Computed values

Crystal  Symmetry  Functional  Result
t-AlF3  -  r²SCAN  strongest Raman line 430 cm-1; strongest Raman line percent of area 52; strongest Raman line efficiency 2.3 ×10⁻⁹ per cm per sr; total Raman efficiency 4.4 ×10⁻⁹ per cm per sr; mean electronic permittivity 1.85
TaO(PO4)  Cc, monoclinic  r²SCAN  strongest Raman line 50 cm-1; strongest Raman line percent of area 61; strongest Raman line efficiency 1100 ×10⁻⁹ per cm per sr; total Raman efficiency 1800 ×10⁻⁹ per cm per sr; mean electronic permittivity 3.68
BaGa2B2O7  Cmcm  r²SCAN  strongest Raman line 455 cm-1; strongest Raman line percent of area 33; strongest Raman line efficiency 61 ×10⁻⁹ per cm per sr; total Raman efficiency 190 ×10⁻⁹ per cm per sr; mean electronic permittivity 3.04
KBi2CuS4  Cmc2_1, orthorhombic  r²SCAN  strongest Raman line 52 cm-1; strongest Raman line percent of area 23; strongest Raman line efficiency 18000 ×10⁻⁹ per cm per sr; total Raman efficiency 78000 ×10⁻⁹ per cm per sr; mean electronic permittivity 9.91
stillwellite-type PrGeBO5  P3_1, trigonal  r²SCAN  strongest Raman line 401 cm-1; mean electronic permittivity 3.43
AgMg2AlSe4  I-42m, tetragonal  r2SCAN+rVV10 and r2SCAN  strongest Raman line 156 cm-1; strongest Raman line percent of area 32; strongest Raman line efficiency 190 ×10⁻⁹ per cm per sr; total Raman efficiency 580 ×10⁻⁹ per cm per sr; mean electronic permittivity 5.06
Pr3Si2O7Cl3  P2_1, monoclinic  r²SCAN  strongest Raman line 375 cm-1; strongest Raman line percent of area 7; strongest Raman line efficiency 15 ×10⁻⁹ per cm per sr; total Raman efficiency 220 ×10⁻⁹ per cm per sr; mean electronic permittivity 3.57
MgAl2Te3Se  P1, triclinic  r2SCAN+rVV10 and r2SCAN  strongest Raman line 102 cm-1; strongest Raman line percent of area 35; strongest Raman line efficiency 1500 ×10⁻⁹ per cm per sr; total Raman efficiency 4100 ×10⁻⁹ per cm per sr; mean electronic permittivity 6.04